Computed values

Within PBE+U, Rb2KGdCl6 in Fm-3m, no. 225 is found to have a cell volume of 1455 Å³, a number of formula units Z of 4 and a volume per atom of 36.37 Å³.
Within r²SCAN, omega-phase Ti is found to have a cell volume (3 atoms) of 51.10 Å³.
Ba2SrLu4O9 in R32, no. 155 was studied in HSE, where its unit cell volume (hexagonal axes) equals 771.1 Å³ and its number of formula units Z equals 3.
Within AM05, VZn3 in Pm-3m is found to have a unit cell volume of 52.46 Å³ and a number of atoms in the cell of 4.
Within optB86b-vdW, CsPrCuTe3 in Cmcm, no. 63 is found to have a volume of the unit cell of 856.6 Å³, a number of atoms in the cell of 24 and a volume per atom of 35.69 Å³.
quartz-type BPO4 in P3_121, no. 152 was studied in PET-OMAD-S (machine-learned potential), where its cell volume (Z = 3) equals 174.6 Å³.
Within vdW-DF2, PtCu in P63/mmc is found to have a unit-cell volume of 68.56 Å³ and a number of formula units Z of 2.
Within HSE, SrAuP in P-6m2, no. 187 is found to have a cell volume (Z = 1) of 69.77 Å³ and a volume per atom of 23.26 Å³.
Within MACE-MPA-0 (machine-learned potential), NdZnAsO in P4/nmm, no. 129 is found to have a cell volume V (Z = 2) of 146.2 Å³.
Within GGA-PBEsol, rutile ZnF2 in P42/mnm is found to have a unit cell volume of 69.64 Å³ and a number of formula units Z of 2.
Within r2SCAN+rVV10, Rb2NaInF6 in Fm-3m, no. 225 is found to have a unit cell volume (Z = 4) of 634.4 Å³.
Pt2NiAgAl6 in P3m1, no. 156 was studied in EAM (force field), where its cell volume V equals 168.3 Å³, its number of formula units Z equals 1 and its volume per atom equals 16.83 Å³.
As2O3F4 in C2/c, no. 15 was studied in r²SCAN, where its cell volume V (Z = 4) equals 435.2 Å³.
TaNi2Te2 in Pnma was studied in r2SCAN+rVV10, where its volume of the conventional unit cell (20 atoms) equals 395.4 Å³.
Mo3AsP2 in P-62c, no. 190 was studied in PET-OMat-S (machine-learned potential), where its cell volume V (Z = 2) equals 181.4 Å³.
W3Mo in P4/mmm, no. 123 was studied in TM, where its unit cell volume (4 atoms) equals 63.26 Å³.
Within HSE, MnFeAl2 in P4/mmm, no. 123 (remark: doubtful: it relaxed to a cell whose proportions differ from the given one's by over 8%) is found to have a unit cell volume of 57.55 Å³ and a number of atoms in the cell of 4.
ZnH2CdO2Cl2 in P3m1, no. 156 was studied in MACE-MPA-0+D3(BJ) (machine-learned potential), where its unit-cell volume equals 110.0 Å³ and its number of atoms in the cell equals 8.
D022 TaGa3 was studied in PET-OMat-S (machine-learned potential), where its conventional cell volume equals 128.2 Å³ and its number of formula units Z equals 2.
CaZn2P2 in P-3m1, no. 164 was studied in LDA, where its conventional cell volume (Z = 1) equals 90.12 Å³ and its volume per atom equals 18.02 Å³.
CaGa in Cmcm, no. 63 was studied in optB88-vdW, where its unit cell volume equals 203.5 Å³, its number of formula units Z equals 4 and its volume per atom equals 25.44 Å³.
PtPd3Si4 in P4mm, no. 99 was studied in r²SCAN, where its unit cell volume equals 114.5 Å³, its number of formula units Z equals 1 and its volume per atom equals 14.32 Å³.
Within GGA-PBEsol, ScZrRu3Ni3 in P-4m2 is found to have a unit cell volume (Z = 1) of 109.3 Å³ and a volume per atom of 13.66 Å³.
Ca2PdAuAl2Ge2 in Pm was studied in PET-MAD-S 1.6 (machine-learned potential), where its unit cell volume equals 169.7 Å³ and its number of formula units Z equals 1.